La2Lu3Pd2Ag2 (space group I4/mmm) | PBEsol | net moment per formula unit 0.00 μB
Fe5PtNi4 (space group P4/mmm) | PBEsol (remark: another spin order may be lower) | total magnetic moment 16.07 μB per formula unit
Al4Mo2O9 (space group P-3c1) | r2SCAN | magnetic moment 0.00 μB per formula unit
Ba2V3O9 (space group Cc) | r2SCAN+U | net magnetic moment 0.00 μB/formula unit
Sc2Mn5 (space group I4/mmm) | r2SCAN | total magnetic moment per formula unit 0.00 μB
NiIr (space group I41/amd) | PBE | total spin moment 0.00 μB per formula unit
Zn2HfO4 (space group P4122) | r2SCAN0 | total spin moment 0.00 μB per formula unit
Rb2MoOCl5 (space group I4mm) | LDA (remark: other calculations of this phase find no net moment) | total spin moment 1.00 μB per formula unit
CsBiHf2O6 (space group Pmc21) | r2SCAN | magnetic moment per formula unit 0.00 μB
MoSiO5 (space group P4/nmm) | r2SCAN | net magnetic moment per f.u. 0.00 μB
SrZnOS (space group P63mc) | r2SCAN+rVV10 | net magnetisation 0.00 μB per formula unit
NaTcO(PO4) (space group Pna21) | r2SCAN | magnetic moment 3.00 μB/formula unit
Co2NBr (space group P3m1) | LDA (remark: doubtful; another spin order may be lower) | total magnetic moment per formula unit 1.23 μB
rock-salt GdP | PBE (remark: other calculations of this phase find no net moment) | magnetic moment per formula unit 7.00 μB
Tm2C2Te (space group C2/m) | r2SCAN+rVV10 (remark: 4f moments left out) | net moment per formula unit 0.00 μB
Li2Ti6O13 (space group C2/m) | HSE06 | net moment per formula unit 0.00 μB
Na6Mn5S8 (space group C2) | r2SCAN (remark: the magnetic order is undecided) | magnetic moment per formula unit 5.00 μB
MnNi7As2 (space group I4/mmm) | r2SCAN | total magnetic moment per formula unit 0.00 μB
Co3Pt4Ni (space group I4/mmm) | HISS (remark: doubtful: the run may have ended in a false, metastable or unconverged electronic or spin state) | total spin moment per formula unit 9.35 μB
Fe2PdCo6 (space group C2/m) | HSE06 (remark: another spin order may be lower) | magnetic moment per formula unit 18.19 μB
OsRhSb5Se (space group P1) | r2SCAN+rVV10 | magnetic moment 0.00 μB/formula unit
alpha-P4S4 | r2SCAN+rVV10 | net moment per formula unit 0.00 μB
UMoB4 (space group Cmmm) | r2SCAN (remark: doubtful) | magnetic moment per formula unit 1.76 μB
Pb2TiSiO6 (space group Pmn21) | r2SCAN | total spin moment 0.00 μB/formula unit
MoS3 (space group P-1) | r2SCAN+rVV10 (remark: the magnetic order is undecided) | total magnetic moment 0.00 μB per formula unit
ScHf4TaSi4 (space group P4/mnc) | r2SCAN | net magnetisation 0.00 μB per formula unit
AuInTe2 (space group I-42m) | r2SCAN+rVV10 | magnetic moment per formula unit 0.00 μB
Fe3Co2Ga (space group C2/m) | PBEsol (remark: another spin order may be lower) | net moment 9.92 μB/formula unit
NiAs-type BeTe (space group P63/mmc) | r2SCAN+rVV10 | magnetic moment 0.00 μB per formula unit
NbRuB (space group Pmma) | r2SCAN | net magnetic moment 0.00 μB per formula unit
Y2Si2O7 (space group Fd-3m) | HSE06 | net magnetic moment per f.u. 0.00 μB
LiPdCrF6 (space group P42nm) | r2SCAN+U | net magnetic moment 1.00 μB/formula unit